Crystal & Space group & Method & Vibrational entropy (50 K) [J/(mol K)] & Vibrational entropy (100 K) [J/(mol K)] & Vibrational entropy (200 K) [J/(mol K)] & Vibrational entropy (298 K) [J/(mol K)] & Vibrational entropy (600 K) [J/(mol K)] & Vibrational entropy (1000 K) [J/(mol K)] \\
\hline
VCu$_3$Te$_2$S$_2$ & Cmm2, No. 35 & r2SCAN & 32.8 & 92.8 & 192.8 & 263.2 & 396.0 & 496.8 \\
Mn$_3$ZnO$_7$ & R-3, No. 148 & r²SCAN+U & 7 & 30 & 95 & 161 & 318 & 450 \\
Zn3MnSe4 & P-43m & r2SCAN & 38.4 & 108.0 & 218.4 & 292.0 & 427.2 & 528.8 \\
SrPtWO6 & P312 & r2SCAN & 19.8 & 57.6 & 129.6 & 190.8 & 324.0 & 432.9 \\
MnZrP & Pnma, No. 62 & r2SCAN & 2.4 & 15.9 & 48.0 & 72.9 & 121.8 & 159.3 \\
VMn$_2$Se$_6$ & C2/m, No. 12 & r²SCAN+rVV10 & 33.3 & 106.2 & 227.7 & 310.5 & 462.6 & 576.0 \\
InSbS$_3$ & Pnma, No. 62 & r²SCAN+rVV10 & 24.5 & 61.0 & 124.0 & 168.0 & 252.0 & 314.5 \\
AlBiSr$_2$Se$_5$ & Cmc2$_1$, No. 36 & r²SCAN+rVV10 & 54.9 & 145.8 & 274.5 & 358.2 & 511.2 & 624.6 \\
InAsO$_4$·H$_2$O & P-1, No. 2 & r2SCAN & 10.8 & 39.6 & 99.0 & 150.3 & 264.6 & 362.7 \\
Ga$_2$H$_3$P$_3$O$_9$ & P6$_3$/m, No. 176 & r2SCAN & 19 & 63 & 160 & 245 & 449 & 632 \\
Ti$_3$FeS$_6$ & P-31c, No. 163 & r2SCAN & 20 & 74 & 186 & 271 & 436 & 561 \\
SrSb$_2$F$_{12}$ & P-1, No. 2 & r²SCAN+rVV10 & 40 & 120 & 264 & 376 & 608 & 792 \\
Sr$_2$NCl & R-3m, No. 166 & r2SCAN & 12.0 & 42.8 & 94.0 & 129.6 & 196.4 & 246.8 \\
Ge2ON2 & Imm2 & r2SCAN & 4.0 & 17.5 & 50.0 & 79.0 & 147.5 & 206.0 \\
PbSr$_4$I$_4$ & C2/m, No. 12 & r²SCAN+rVV10 & 108.0 & 230.4 & 376.2 & 463.5 & 619.2 & 733.5 \\
SiAsS & P-1, No. 2 & r²SCAN+rVV10 & 9.9 & 27.3 & 58.5 & 82.2 & 130.2 & 167.4 \\
Sr$_2$Ba$_2$As$_2$O & I4/mmm, No. 139 & r²SCAN+rVV10 & 46.9 & 121.1 & 222.6 & 287.7 & 406.7 & 494.9 \\
CaCuGeO4·H2O & P2_1/c, monoclinic & r2SCAN & 8 & 37 & 104 & 162 & 292 & 402 \\
B2 PdCa & - & r2SCAN & 14.8 & 36.4 & 66.0 & 85.0 & 119.2 & 144.6 \\
ordered Ba0.5Ca0.5Ga2O4 & P-31m, trigonal & r2SCAN & 14.7 & 46.2 & 107.1 & 156.1 & 261.1 & 346.5 \\
WOBr$_4$ & I4, No. 79 & r²SCAN+rVV10 & 41.4 & 96.0 & 174.0 & 226.2 & 325.2 & 400.2 \\
TaCu$_2$AgSe$_4$ & P-42m, No. 111 & r²SCAN+rVV10 & 47.2 & 119.2 & 230.4 & 304.0 & 439.2 & 540.8 \\
Yb$_2$LiCl$_5$ & C2/c, No. 15 & r2SCAN & 42.4 & 113.6 & 224.0 & 297.6 & 432.8 & 534.4 \\
NiMgF$_6$ & R-3, No. 148 & r²SCAN+U & 8.0 & 35.2 & 98.4 & 154.4 & 275.2 & 372.8 \\